When InAl2N2As (space group P3m1) is calculated with PET-OMat-S (machine-learned potential), the volume of the conventional unit cell (Z = 1) is 96.97 Å³. When Al$_{3}$Sc$_{2}$In$_{2}$N$_{7}$ (space group No. 139) is calculated with r²SCAN, the volume of the conventional unit cell (Z = 2) is 297.9 Å³ and the volume per atom is 10.64 Å³. We ran r2SCAN+rVV10 on Bi23WTe24Se24 (space group P1) and found that its volume of the conventional unit cell (Z = 1) is 2273 Å³. When GaAl3P3As (space group Pm) is calculated with CHGNet 0.3.0 (machine-learned potential), the volume of the conventional unit cell is 171.6 Å³ and the number of atoms in the cell is 8. When CdGa$_{2}$GeN$_{4}$ (space group No. 121) is calculated with rSCAN, the volume of the conventional unit cell is 195.6 Å³, the number of atoms in the cell is 16 and the volume per atom is 12.23 Å³. When ThPb (space group No. 221) is calculated with r²SCAN, the volume of the conventional unit cell is 60.82 Å³, the number of formula units Z is 1 and the volume per atom is 30.41 Å³. When MgLi$_{2}$SnSe$_{4}$ (space group No. 82) is calculated with GGA-PBEsol, the volume of the conventional unit cell (16 atoms) is 406.4 Å³. We ran PBE+D3 on CsYHgSe3 (space group Cmcm) and found that its volume of the conventional unit cell is 738.2 Å³ and its number of formula units Z is 4. When Ag2PtCuAl2 (space group C2) is calculated with r²SCAN (remark: doubtful: the cells may differ in a second way, such as a distortion that only some of them made, so their differences needn't come from the stated change), the volume of the conventional unit cell (Z = 2) is 184.8 Å³ and the volume per atom is 15.40 Å³. We ran SevenNet-0+D3(BJ) (machine-learned potential) on Ga$_{2}$AlSb$_{3}$ (space group No. 156) and found that its volume of the conventional unit cell (6 atoms) is 173.8 Å³. We ran r²SCAN on WV$_{3}$C$_{4}$ (space group No. 25) and found that its volume of the conventional unit cell is 76.30 Å³ and its number of formula units Z is 1. We ran revPBE+D3 on PbCl2-type barium bromide and found that its volume of the conventional unit cell is 406.1 Å³, its number of atoms in the cell is 12 and its volume per atom is 33.84 Å³. When RhCo (space group P3m1) is calculated with SevenNet-l3i5 (machine-learned potential), the volume of the conventional unit cell is 201.6 Å³ and the number of formula units Z is 8. We ran r²SCAN on Li$_{2}$InIO$_{6}$ (space group No. 146) and found that its volume of the conventional unit cell (hexagonal axes) is 318.3 Å³ and its number of formula units Z is 3. We ran r2SCAN+U on KCoScF$_{6}$ (space group No. 149) and found that its volume of the conventional unit cell is 144.7 Å³ and its number of formula units Z is 1. When ordered Sn$_{0.75}$Ge$_{0.25}$O$_{2}$ (space group No. 71) is calculated with rigid-ion Morse (force field), the volume of the conventional unit cell is 271.4 Å³ and the number of atoms in the cell is 24.